formula, theory, remark, result
Na₀.₅Ag₀.₅Ta₀.₅Sb₀.₅O₃/KTaO₃ (substrate: SrTiO₃(001)), a dielectric-dependent hybrid + spin-orbit coupling, -, hole barrier from the first layer into the second 0.396 eV; theoretical first layer's gap 4.246 eV; theoretical second layer's gap 3.854 eV
InGaP (50% In)/Ge (substrate: GaAs(110)), HSE06 + spin-orbit coupling, -, hole barrier from the first layer into the second -1.000 eV; theoretical first layer's gap 1.945 eV; theoretical second layer's gap 0.711 eV
β-Al₀.₇₅In₀.₅Ga₀.₇₅O₃/β-(In₀.₁₂₅Ga₀.₈₇₅)₂O₃ (substrate: β-Al₀.₇₅In₀.₅Ga₀.₇₅O₃(−201)), a dielectric-dependent hybrid + spin-orbit coupling, this method failed a lab check: barrier for holes, hole barrier from the first layer into the second 0.112 eV
AgTaO₃/NaNb₀.₇₅Sb₀.₂₅O₃ (substrate: NaNb₀.₇₅Sb₀.₂₅O₃(001)), a dielectric-dependent hybrid + spin-orbit coupling, -, hole barrier from the first layer into the second 0.980 eV; theoretical first layer's gap 3.234 eV; theoretical second layer's gap 3.892 eV
NaTa₀.₂₅Nb₀.₇₅O₃/SrTi₀.₇₅Ge₀.₂₅O₃ (substrate: KTa₀.₅Nb₀.₅O₃(001)), a dielectric-dependent hybrid + spin-orbit coupling, -, hole barrier from the first layer into the second -0.181 eV; theoretical first layer's gap 3.22 eV; theoretical second layer's gap 3.46 eV
β-In0.25Ga1.75O3/β-In0.5Ga1.5O3 on β-Al0.75In0.5Ga0.75O3(010), a dielectric-dependent hybrid + spin-orbit coupling, this method failed a lab check: barrier for holes, hole barrier from the first layer into the second -0.0644 eV
KTa0.5Nb0.5O3/Na0.5Ag0.5Nb0.5Sb0.5O3 on KTa0.5Nb0.5O3(001), a dielectric-dependent hybrid + spin-orbit coupling, -, hole barrier from the first layer into the second -0.380 eV; theoretical first layer's gap 3.288 eV; theoretical second layer's gap 3.308 eV
AlAsP (12.5% P)/Ge (substrate: Ge(110)), HSE06 + spin-orbit coupling, -, hole barrier from the first layer into the second -1.310 eV; theoretical first layer's gap 1.987 eV; theoretical second layer's gap 0.716 eV
NaSbO3/AgTaO3 on LSAT(001), a dielectric-dependent hybrid + spin-orbit coupling, -, hole barrier from the first layer into the second -1.64 eV; theoretical first layer's gap 3.63 eV; theoretical second layer's gap 3.07 eV
β-(Al₀.₁₂₅Ga₀.₈₇₅)₂O₃/β-Al₀.₇₅In₀.₅Ga₀.₇₅O₃ (substrate: β-Ga₂O₃(010)), a dielectric-dependent hybrid + spin-orbit coupling, this method failed a lab check: barrier for holes, hole barrier from the first layer into the second -0.0162 eV
GaPSb (43.75% Sb)/GeSn (3.125% Sn) (substrate: Ge(110)), HSE06 + spin-orbit coupling, -, hole barrier from the first layer into the second -0.346 eV; theoretical first layer's gap 1.207 eV; theoretical second layer's gap 0.579 eV
InP/MgS (substrate: In₀.₃₁₂₅Ga₀.₆₈₇₅As(110)), HSE06 + spin-orbit coupling, -, hole barrier from the first layer into the second 2.07 eV; theoretical first layer's gap 1.43 eV; theoretical second layer's gap 4.22 eV
ZnO/CdZnO (6.25% Cd) (substrate: ZnO(10−10)), HSE06 + spin-orbit coupling, this method failed a lab check: barrier for holes, hole barrier from the first layer into the second -0.0336 eV
InAlAs (50% In)/Al₀.₅Ga₀.₅As₀.₅Sb₀.₅ (substrate: InP(001)), HSE06 + spin-orbit coupling, -, hole barrier from the first layer into the second -0.456 eV; theoretical first layer's gap 1.43 eV; theoretical second layer's gap 1.46 eV